Simulation summary

C12H12B2F4N4O (P21); HSE; calculated band gap E_g: 2.87 eV
Ga2Te3 (Cc); HSE; calculated band gap E_g: 1.35 eV [experiment: Ga2Te3 (F-43m): band gap = 1.1 eV (298 K)]
Cs2PaPu2Se6 (C2/m); HSE; calculated band gap E_g: 2.22 eV
YAt2Br (C2/m); r²SCAN+rVV10; calculated band gap E_g: 2.57 eV
Sr2RhIr3As4 (P-4m2); r²SCAN; calculated band gap E_g: 0.00 eV
FrCsTiCl6 (F-43m); DD-r²SCANH; calculated band gap E_g: 5.32 eV
Sc2HfCu (P4/mmm); OFR2; calculated band gap E_g: 0.00 eV
Mn3Fe5 (R32); r²SCAN; calculated band gap E_g: 0.00 eV
CsEuHgTe3 (Cmcm); r²SCAN+rVV10; calculated band gap E_g: 0.00 eV
FeNiSi (Pnma); r²SCAN; calculated band gap E_g: 0.00 eV
Ta2ZrTiN4 (Cmmm); HSE; calculated band gap E_g: 0.00 eV
LaBiO2I2 (Pmma); HSE; calculated band gap E_g: 3.43 eV
Y3Ni4Zn2 (Amm2); r²SCAN; calculated band gap E_g: 0.00 eV
C14H16Ag2N6O8 (P-1); HSE06+D3(BJ); calculated band gap E_g: 4.28 eV
Rh3In (Pm-3m), in the Pt3In lattice; HISS; calculated band gap E_g: 0.00 eV
SrAg2Se2 (C2/c), in the SrAg2Te2 lattice; r²SCAN; calculated band gap E_g: 0.90 eV
GeHfO3 (R3m); SCAN; calculated band gap E_g: 3.98 eV
Cu2O (P43212); HSE; calculated band gap E_g: 1.16 eV [experiment: Cu2O (Pn-3m): band gap = 2.0 eV (bulk)]
Ti6IrGa (Pm-3); r²SCAN; calculated band gap E_g: 0.00 eV
B7N6Sb (R3m); GGA-PBEsol; calculated band gap E_g: 0.00 eV
Cr4SnTe8 (R-3m); HSE; calculated band gap E_g: 0.00 eV
ScSe2 (C2/m); HSE; calculated band gap E_g: 0.90 eV
C16H16N2O2S (P-1); HSE; calculated band gap E_g: 3.20 eV
Ba2Li2HfS5 (C2/m); HSE; calculated band gap E_g: 2.06 eV